{"compound": "Y2MoN3", "space_group": "C2/c", "method": "DFT-r2SCAN", "net magnetic moment [μB per formula unit]": 0.00}
{"compound": "spinel CuCr2Se4", "method": "DFT-r2SCAN", "net magnetic moment [μB per formula unit]": 5.26}
{"compound": "CuHfTaS5", "space_group": "Cmc21", "method": "r2SCAN+rVV10", "net magnetic moment [μB per formula unit]": 0.00}
{"compound": "Be3Mn4Si3O12S", "space_group": "P-43n", "method": "BLYP", "remark": "in its own antiferromagnetic order", "net magnetic moment [μB per formula unit]": 0.00}